Calculated properties

Cs2KAg3C6 (C2/m); mBEEF; volume: 29.1 Å³ per atom
Mg3CuAg2 (P4/mmm); r²SCAN; plasma frequency: 8.18 eV; rms Fermi velocity: 12.6 ×10⁵ m/s; resistivity times mean free path: 9.59 ×10⁻¹⁶ Ω m²; lowest plasma frequency: 8.14 eV; highest plasma frequency: 8.20 eV; resistivity times mean free path along best axis: 9.32 ×10⁻¹⁶ Ω m²
amorphous B77C12Si6N5 at 1.938 g/cm³; r²SCAN+rVV10 (remark: a learned potential made the glass); Young's modulus: 198.302 GPa; mean bond length: 1.763 Å; formation energy: 0.247 eV/atom; pressure: -6.745 GPa
Co25Al4 (I-43m); r²SCAN; net moment: 1.48 μB per atom
In2Ga4NP4As (P1), under biaxial strain of -1% in the (100) plane; HSE06; calculated smallest direct gap: 1.107 eV; energy relative to the unstrained cell: 2.079 meV/atom; mean in-plane stress, positive in tension: -1.635 GPa
Im-3m Li(110) on C2/m Ni3Sn4(100); r²SCAN+rVV10; shortest distance across: 2.39 Å
BaSrPb2O6 (Pmc21); r²SCAN; energy above hull: 9 meV/atom; cohesive energy: 4.57 eV/atom; density: 7.97 g/cm³; formation energy with spin-orbit coupling: -1.865 eV/atom
MoSeS (P-6m2), hole transport; HSE06 with spin–orbit coupling; Seebeck coefficient at 600 K (doping 1e+18 per cm³): 619 μV/K; Seebeck coefficient at 600 K (doping 1e+19 per cm³): 422 μV/K; Seebeck coefficient at 600 K (doping 1e+20 per cm³): 228 μV/K; Seebeck coefficient at 600 K (doping 1e+21 per cm³): 78 μV/K